Formula & Space group & Functional & Remark & Total magnetic moment [μB/formula unit] \\
\hline
lanthanum rhodium selenide LaRhSe & #198 & r2SCAN+rVV10 & - & 0.00 \\
3R-WS$_2$ & #160 & r2SCAN+D4 & - & 0.00 \\
intermetallic Fe$_7$Sn & #139 & PBEsol+SOC & another spin order may be lower & 16.48 \\
MnSc2H6 & Fm-3m & DFT (r2SCAN) & - & 0.62 \\
CaCoV2O7 & P21 & PBE+U & another spin order may be lower & 5.00 \\
EuIr2 & Fd-3m & DFT-PBE & - & 6.25 \\
barium zinc molybdenum nitride BaZn$_2$MoN$_4$ & #152 & DFT (r2SCAN) & - & 0.00 \\
AcBiOS$_2$ & #12 & rev-vdW-DF2 & - & 0.00 \\
intermetallic La$_2$MgCo$_2$ & #71 & DFT (r2SCAN) & - & 0.00 \\
Cd3O2Cl2 & P21/c & r2SCAN+rVV10 & - & 0.00 \\
calcium yttrium sulfide Ca$_2$Y$_2$S$_5$ & #36 & r2SCAN+rVV10 & - & 0.00 \\
strontium lutetium oxide Sr$_3$Lu$_4$O$_9$ & #155 & DFT (r2SCAN) & - & 0.00 \\
titanium molybdenum nitride TiMoN$_2$ & #166 & r2SCAN+rVV10 & - & 0.00 \\
intermetallic IrCo$_2$Pt & #166 & PBEsol+SOC & - & 3.97 \\
X2-Lu$_2$SiO$_5$ & #15 & DFT (r2SCAN) & - & 0.00 \\
ruthenium vanadium nitride RuV$_{26}$N$_{27}$ & #187 & DFT (r2SCAN) & - & 0.00 \\
intermetallic RhNi$_3$Ag$_2$ & #38 & hybrid DFT (HSE06) & another spin order may be lower & 3.03 \\
iridarsenite (IrAs$_2$) & - & DFT (r2SCAN) & - & 0.00 \\
rocksalt EuS & - & DFT-PBE & - & 6.97 \\
CuPS & #15 & HSEsol & - & 0.00 \\
DyB3O6 & R-3 & r2SCAN+rVV10 & 4f moments left out & 0.00 \\
silver nickel vanadium fluoride AgNiVF$_6$ & #150 & DFT (r2SCAN) & another spin order may be lower & 4.00 \\
intermetallic CoCu & #166 & DFT (r2SCAN) & other calculations of this phase find no net moment & 1.76 \\
BaMnSbAs & Imm2 & DFT (r2SCAN) & - & 0.00 \\